Simulation summary

formula  space group  theory  result
Mn2Fe3  Fmmm  PET-OMat-S (machine-learned potential)  volume of the conventional unit cell (Z = 4) 224.0 Å³
trigonal InAuSb₂  No. 156  PET-OMat-S (machine-learned potential)  conventional cell volume 132.3 Å³; number of formula units Z 1
tetragonal HfAuAg  No. 107  r²SCAN  cell volume V (Z = 2) 109.5 Å³; volume per atom 18.25 Å³
rock-salt CaS  Fm-3m  revPBE+D3(BJ)  unit-cell volume 176.5 Å³; number of atoms in the cell 8
RbAg2AuS2  C2/m  r²SCAN  conventional cell volume (12 atoms) 341.4 Å³
LaYSc2In4  R-3m  r²SCAN  unit cell volume (hexagonal axes) 614.9 Å³; number of formula units Z 3; volume per atom 25.62 Å³
NbWMoCo5  Amm2  PBEsol  cell volume V 194.5 Å³; number of formula units Z 2; volume per atom 12.16 Å³
monoclinic Y₂Ni  No. 12  r²SCAN  cell volume 294.8 Å³; number of formula units Z 4
monoclinic PmScSiO₅  No. 15  r2SCAN+rVV10  unit cell volume (64 atoms) 817.3 Å³; volume per atom 12.77 Å³
BaNH  Pnna  HSE06  unit-cell volume 406.8 Å³; number of atoms in the cell 24
cubic CsNa₂Si₁₇  No. 227  r²SCAN  unit cell volume (Z = 8) 3213 Å³
monoclinic Os₂O₅  No. 12  r²SCAN  unit cell volume (Z = 2) 180.0 Å³; volume per atom 12.85 Å³
cubic RbCdF₃  No. 221  PBEsol  unit-cell volume (5 atoms) 86.47 Å³; volume per atom 17.29 Å³
monoclinic La₄Ir₂Rh  No. 12  r2SCAN+D3(BJ)  unit-cell volume (Z = 2) 392.5 Å³; volume per atom 28.04 Å³
PbSi2C3  P63mc  PBEsol  volume of the unit cell 152.2 Å³; number of atoms in the cell 12
monoclinic Bi₄Te₄SeS  No. 10  HSE06+D3(BJ)  unit cell volume 300.6 Å³; number of formula units Z 1
monoclinic SrCaAg₄  No. 8  r²SCAN  unit cell volume 291.6 Å³; number of formula units Z 2
orthorhombic Ba₄Pt₈As₃P  No. 21  r2SCAN+D3(BJ)  conventional cell volume 862.5 Å³; number of formula units Z 2; volume per atom 26.95 Å³
rhombohedral GeSi₃  No. 166  SevenNet-0 (machine-learned potential)  unit-cell volume (hexagonal axes) 506.2 Å³; number of formula units Z 6
monoclinic ordered PbSnSe₀.₅Te₁.₅  No. 12  PBEsol  cell volume V 495.0 Å³; number of atoms in the cell 16
cubic Ba₂LuTaO₆  No. 225  HSE06  volume of the unit cell (40 atoms) 589.4 Å³; volume per atom 14.73 Å³
trigonal Cd₅ZnSe₆  No. 164  SevenNet-l3i5 (machine-learned potential)  cell volume 276.3 Å³; number of formula units Z 1
monoclinic Y₅HfP₆  No. 12  r²SCAN  unit cell volume (24 atoms) 524.7 Å³
cubic Cs₄I₃Br  No. 229  PW91  unit-cell volume 776.8 Å³; number of formula units Z 2
monoclinic Mg₇Zn₅  No. 12  r²SCAN  cell volume 441.6 Å³; number of atoms in the cell 24
cubic SiO₂  No. 198  MACE-MPA-0 (machine-learned potential)  volume of the conventional unit cell 380.5 Å³; number of atoms in the cell 24; volume per atom 15.86 Å³
B1 KCl  -  LDA  conventional cell volume (Z = 4) 224.2 Å³
trigonal ordered Mg₀.₅Zn₀.₅GeO₂  No. 156  SevenNet-0 (machine-learned potential)  conventional cell volume (8 atoms) 113.0 Å³; volume per atom 14.12 Å³
monoclinic Lu₂HgO₄  No. 12  r²SCAN  unit cell volume 392.8 Å³; number of formula units Z 4
NbMo  Cmmm  r²SCAN  cell volume V 66.67 Å³; number of atoms in the cell 4
trigonal B₃Al₃As₂Sb₄  No. 156  PET-OMAD-S (machine-learned potential)  cell volume V (12 atoms) 256.0 Å³; volume per atom 21.33 Å³
Li3As  Fm-3m  PET-OMAD-S (machine-learned potential)  unit cell volume 224.8 Å³; number of formula units Z 4